compound	symmetry	theory	remark	result
monoclinic PtAgAu	C2/m	r²SCAN	-	unit cell volume (12 atoms) 199.0 Å³
tetragonal ScPd₃Al₂	P4/mmm	r²SCAN	-	unit cell volume 92.10 Å³; number of formula units Z 1; volume per atom 15.35 Å³
rhombohedral FeRh₂Cu₂	R3̄m	r²SCAN	-	cell volume V (hexagonal axes) 191.5 Å³; number of atoms in the cell 15
rhombohedral Os₄SeS₇	R3	r²SCAN	-	conventional cell volume (hexagonal axes) 551.2 Å³; number of formula units Z 3; volume per atom 15.31 Å³
Cd5Te3Se2	R3m	rev-vdW-DF2	-	volume of the conventional unit cell (hexagonal axes) 981.0 Å³; number of formula units Z 3
inverse perovskite LiSrH3	Pm-3m	PET-OMat-S (machine-learned potential)	-	conventional cell volume 54.99 Å³; number of atoms in the cell 5; volume per atom 11.00 Å³
monoclinic K₂Au₂ZrTe₄	C2	r2SCAN+rVV10	-	conventional cell volume (Z = 2) 608.8 Å³; volume per atom 33.82 Å³
MnTiO4	I41/a	r²SCAN	-	unit cell volume (48 atoms) 470.4 Å³
orthorhombic ordered Sn₀.₂₅Si₀.₇₅	Pmmn	r²SCAN	-	cell volume V (8 atoms) 187.4 Å³; volume per atom 23.42 Å³
cubic TaGe	P2₁3	r²SCAN	-	cell volume 133.5 Å³; number of formula units Z 4
orthorhombic PbZnSSe	Pmm2	PET-OMat-S (machine-learned potential)	-	unit-cell volume 106.9 Å³; number of atoms in the cell 4; volume per atom 26.73 Å³
rhombohedral ordered Sc₀.₅In₀.₅N	R3m	PET-OMat-S+D3(BJ) (machine-learned potential)	-	unit-cell volume (hexagonal axes, 12 atoms) 180.2 Å³
monoclinic K₃AuHg₂Pb₂	C2/m	r2SCAN+rVV10	-	unit cell volume 520.2 Å³; number of formula units Z 2; volume per atom 32.51 Å³
tetragonal Na₂ZnSnTe₄	I4̄	HSE	-	volume of the conventional unit cell (16 atoms) 580.8 Å³
monoclinic ordered ZrS₁.₅Se₀.₅	Pm	vdW-DF3-opt1	-	unit-cell volume (6 atoms) 136.8 Å³; volume per atom 22.81 Å³
MgGeP2	Pna21	GGA-PBE	-	cell volume V (Z = 4) 362.5 Å³
tetragonal TiNbSi	P4/nmm	HISS	-	unit-cell volume (Z = 2) 97.12 Å³
fluorite-type germanium dioxide	-	PBEsol+D3(BJ)	-	volume of the conventional unit cell 107.1 Å³; number of atoms in the cell 12
hexagonal Na₂SnCr₃O₈	P6₃mc	PBE+U	-	volume of the unit cell 327.9 Å³; number of formula units Z 2; volume per atom 11.71 Å³
tetragonal CaAu₂In	I4/mmm	r²SCAN	-	volume of the unit cell 170.2 Å³; number of formula units Z 2; volume per atom 21.28 Å³
tetragonal CsSn₄As₃	P4/mmm	PET-MAD-S 1.6 (machine-learned potential)	doubtful: it relaxed to a cell whose proportions differ from the given one's by over 8%	cell volume V 255.3 Å³; number of formula units Z 1; volume per atom 31.92 Å³
V6PtZn	Pm-3	GGA-PBEsol	-	unit cell volume (8 atoms) 105.8 Å³
monoclinic Sr₂NiPdS₄	C2/m	GGA-PBEsol	-	unit cell volume (16 atoms) 347.7 Å³
cubic zinc oxide	F4̄3m	PET-OMat-S (machine-learned potential)	-	unit cell volume (8 atoms) 99.17 Å³
orthorhombic ordered W₀.₅Mo₀.₅N₂	Pmmn	r²SCAN	-	cell volume V (12 atoms) 113.8 Å³
ScSbN	I4/mmm	r2SCAN+rVV10	-	unit cell volume 218.0 Å³; number of atoms in the cell 12; volume per atom 18.17 Å³
FeSc24Se23S24	P1	r²SCAN	-	unit-cell volume (Z = 1) 1530 Å³; volume per atom 21.25 Å³
cubic Ba₂ZnH₆	Fm3̄m	LDA	-	cell volume V (Z = 4) 457.9 Å³
tetragonal Co₅Pt₄Ni₄	I4/m	EAM (force field)	-	unit cell volume (26 atoms) 310.0 Å³
Zr3Ge3N8	R-3m	r²SCAN	-	unit-cell volume (hexagonal axes) 501.3 Å³; number of formula units Z 3
Fe8B3C	P422	HSE	-	unit cell volume 114.0 Å³; number of formula units Z 1
monoclinic CsGeFI₂	Pm	PET-MAD-S 1.6 (machine-learned potential)	-	conventional cell volume 397.2 Å³; number of atoms in the cell 10